DFT results

We ran DFT (r2SCAN) on FeMo<sub>2</sub>B<sub>2</sub> [Immm] and found that its per-atom electron population of the occupied Mo(4d) states is 5.1, its occupied Mo 4d band centre relative to E<sub>F</sub> is -3.38 eV, its per-atom electron population of the occupied Fe(3d) states is 6.7, its occupied Fe 3d band centre relative to E<sub>F</sub> is -2.77 eV, its per-atom electron population of the occupied B(2p) states is 2.5 and its occupied B 2p band centre relative to E<sub>F</sub> is -4.69 eV.